Formula & Space group & Theory & ρλ product along the least favorable axis [×10⁻¹⁶ Ω m²] \\
\hline
Na$_2$Sc$_2$Sb$_2$O & I4/mmm, no. 139 & r2SCAN & 342 \\
SrPtAgGa$_2$ & P4/nmm, no. 129 & r2SCAN & 24.2 \\